First-principles data

We ran r2SCAN on cubic Al₁₂Fe₇Ga₁₂ (Pm-3, #200) and found that its cell volume V is 435.2 Å³ and its number of atoms in the cell is 31.
When rhombohedral Ca₃Pd₂ (R-3, #148) is calculated with r2SCAN, the cell volume V (hexagonal axes) is 1164 Å³ and the number of atoms in the cell is 45.
We ran PBE+D3(BJ) on Ga6AlAs3Sb4 (R3m) and found that its cell volume V (hexagonal axes) is 1115 Å³, its number of atoms in the cell is 42 and its volume per atom is 26.55 Å³.
We ran PBEsol on Ag2ZnSiSeTe3 (Cm) and found that its cell volume V is 442.0 Å³ and its number of formula units Z is 2.
We ran SG4 on monoclinic NiSn (C2/m, #12) and found that its cell volume V is 258.2 Å³ and its number of atoms in the cell is 16.
We ran PET-MAD-S 1.6+D3(BJ) (machine-learned potential) on rhombohedral AsKTe₂ (R3m, #160) and found that its cell volume V (hexagonal axes, 12 atoms) is 378.6 Å³.
When A15 Zr3Au (Pm-3n) is calculated with SCAN, the cell volume V is 164.8 Å³ and the number of formula units Z is 2.
We ran LDA on cubic RhV₇ (Im-3m, #229) and found that its cell volume V (Z = 2) is 202.3 Å³ and its volume per atom is 12.64 Å³.
We ran HSE06 on orthorhombic Cd₂OS (C222, #21) and found that its cell volume V (24 atoms) is 487.9 Å³.
We ran HSE06 on monoclinic AlCs₆Sb₃ (P2₁/m, #11) and found that its cell volume V (20 atoms) is 916.5 Å³.
We ran r2SCAN on orthorhombic N₁₆Nb₁₅Os (Fmm2, #42) and found that its cell volume V is 1370 Å³, its number of formula units Z is 4 and its volume per atom is 10.70 Å³.
We ran PET-OMat-S (machine-learned potential) on Hg3Se2Te (P-3m1) and found that its cell volume V is 156.1 Å³ and its number of formula units Z is 1.